Sn₂As₂Se₅ (#164) | r2SCAN+rVV10 | calculated band gap: 0.2 eV
Ag2ZnSnS4 (I-42m), +0.5% biaxial strain in the (001) plane | GW (G0W0 from r2SCAN) | calculated band gap: 1.3 eV
MgFeCrO4 (Imma) | r2SCAN+U | mean on site force constant (Mg): 194 N/m | mean on site force constant (Fe): 249 N/m | mean on site force constant (Cr): 361 N/m | mean on site force constant (O): 219 N/m
K₂NaIrH₆ (#225) | r2SCAN | mean Bader charge (K): 0.79 e | mean Bader charge (Na): 0.85 e | mean Bader charge (Ir): 0.16 e | mean Bader charge (H): -0.43 e
K₂TlZn₂F₇ (#139) | r2SCAN + spin-orbit coupling | valence spin splitting: 0.00 meV | valence spin splitting coefficient α: 0.00 eV Å | conduction spin splitting: 0.00 meV | conduction spin splitting coefficient α: 0.00 eV Å
SnGeSi₄ (#156), -1.6% uniaxial strain along [0001] | PBEsol | density of states within about 0.4 eV of the Fermi level: 0.094 states/eV per atom | energy relative to the unstrained cell: 2.670 meV/atom | uniaxial stress, positive in tension: -2.376 GPa
BiInSeS2 (P21/m) | r2SCAN+rVV10 | electrons per atom (filled shells, Se 4p): 4.6 | band centre from the valence band top (filled shells, Se 4p): -2.03 eV | electrons per atom (filled shells, S 3p): 4.6 | band centre from the valence band top (filled shells, S 3p): -2.17 eV
Cs3ClF2 (P-3m1) | r2SCAN+rVV10 | volume: 30 Å³ per atom
PdAg₇ (#225) | Meep, on r2SCAN | wire grid's extinction ratio at 365 nm: 12.8 dB | wire grid's transmittance at 365 nm: 57 %
RbNaBeBr4 (P21/m) | r2SCAN+rVV10 | energy above hull: 6 meV/atom | cohesive energy: 3.29 eV/atom | density: 3.59 g/cm³
MgCdSe₂ (#8) | r2SCAN and r2SCAN+rVV10 | electronic permittivity: 5.17 | ionic permittivity: 2.82 | refractive index: 2.27 | birefringence: 0.014 | reflectance below the gap: 0.151 | electronic polarisability: 15.1 Å³ per formula unit
Cs₃ClF₆ (#71) | HSE06 | calculated least direct gap: 4.27 eV | calculated band gap with spin-orbit coupling: 4.22 eV
Ba₃CaZn₂N₂Sb₂ (#6) | PBEsol (remark: doubtful: the gap is so narrow that the bands may be inverted) | hole mass (harmonic mean over directions): 0.208 m_e
Ni₃Ag₂Cu₂ (#107) | EAM (force field) | lowest optical phonon at the zone centre (negative if imaginary): 57.28 cm⁻¹
SrMnO4 (P21/c) | r2SCAN+U | net magnetic moment: 0.2 μB per atom
KNa2PO2S2 (C2) | HSE06 | calculated least direct gap: 5.07 eV | calculated band gap with spin-orbit coupling: 4.63 eV
TiCuSi (#194) | r2SCAN | formation energy: -0.5 eV per atom
MgCo₆AsP₃ (#38), (011) slab, top layer Co, then AsP | r2SCAN | work function: 4.7 eV
YWO₄ (#65), -1% biaxial strain in the (001) plane | r2SCAN | calculated band gap: 0.0 eV
MgSnN2 (Pna21), Sn on N's site, site 4a at 0.09 0.13 0.38 | r2SCAN with HSE06 band edges (remark: further charges may be stable) | unpaired electrons (charge +3): 0.00 | unpaired electrons (charge 0): 1
Mg2HfAu2Ga2 (R-3m) | HSE06 (remark: doubtful: it includes the strain energy of another functional's geometry) | formation energy: -0.4 eV per atom
MgInAlTe₄ (#82), (101) slab | r2SCAN (remark: may be polar) | surface energy: 0.4 J/m²
PdPtSb2 (P-3m1) | r2SCAN | states at the Fermi level: 0.47 per eV per atom
P-3m1 MgCl2(0001) on P63mc InN(0001)B, fit 2 | r2SCAN+rVV10 | work of separation: 0.265 J/m² | shortest distance across: 3.51 Å